With r2SCAN+rVV10, we obtain for Fm-3m ScSb(100) on I41md TaP(001) a shortest interatomic distance across the interface of 2.75 Å and a contact potential difference of -0.270 eV.
Calculations on a film of CuAlTe2(001) on InGaAs2(001) [zincblende (100)], coincidence cell 4 with r2SCAN+rVV10 yield a shortest interatomic distance across the interface of 2.34 Å.
With r2SCAN+rVV10, we obtain for Fm-3m ScSb(100) on F-43m ZnSe(110) a shortest interatomic distance across the interface of 2.77 Å and an interfacial dipole energy of -0.23 eV.
Calculations on a film of MgAg(110) on BaB2O4(11-20) with r2SCAN+rVV10 yield a shortest interatomic distance across the interface of 2.00 Å and an interfacial dipole energy of 2.52 eV.